When PbSiO4 [I-4, #82] is calculated with DFT (PBEsol), the volume of the conventional unit cell (12 atoms) is 217.4 Å³. When livingstonite (HgSb4S8) is calculated with DFT-LDA, the unit cell volume is 2318 Å³ and the number of atoms in the cell is 104. When Mg5Pt3 [Cmmm] is calculated with HSE06 hybrid DFT (remark: doubtful: it relaxed to a cell whose proportions differ from the given one's by over 8%), the unit-cell volume (Z = 2) is 265.4 Å³. When VTiTbN4 [Pnma, #62] is calculated with r2SCAN meta-GGA, the unit cell volume is 302.1 Å³ and the number of atoms in the cell is 28. When ZrFeCoGa [F-43m] is calculated with r2SCAN meta-GGA, the cell volume (16 atoms) is 215.4 Å³. When Pt2Pd2GeSi3 [Pm] is calculated with DFT (PBEsol), the unit cell volume is 240.7 Å³ and the number of formula units Z is 2. We ran DFT (PBEsol) on WSnO5 [Pmn21, #31] and found that its unit cell volume is 197.1 Å³, its number of formula units Z is 2 and its volume per atom is 14.08 Å³. We ran HISS on Al7P5Sb2 [R3m, #160] and found that its conventional cell volume (hexagonal axes) is 948.2 Å³ and its number of atoms in the cell is 42. We ran DFT (PBEsol) on pyrite-type lead(IV) oxide and found that its unit-cell volume (12 atoms) is 155.4 Å³. We ran DFT (PBEsol) on zinc-blende Sn0.5Si0.5 and found that its unit cell volume is 215.6 Å³ and its number of atoms in the cell is 8. When IrGe2 [P6/mmm] is calculated with LAK, the unit-cell volume is 49.89 Å³ and the number of atoms in the cell is 3. When Zn3V2O8 [Cmce] is calculated with r2SCAN+D3(BJ)-ATM, the cell volume V is 571.1 Å³, the number of atoms in the cell is 52 and the volume per atom is 10.98 Å³. When BeAl2O4 [Pnma] is calculated with r2SCAN meta-GGA, the cell volume V (Z = 4) is 227.6 Å³. When FeRuSr3O7 [I4mm, #107] is calculated with PBE+U, the cell volume is 325.0 Å³, the number of atoms in the cell is 24 and the volume per atom is 13.54 Å³. When SnIrMnTi [F-43m, #216] is calculated with r2SCAN meta-GGA, the cell volume V (Z = 4) is 238.5 Å³. We ran MACE-MPA-0 (machine-learned potential) on Cs4NBr [P-43m, #215] and found that its volume of the unit cell (Z = 1) is 398.9 Å³.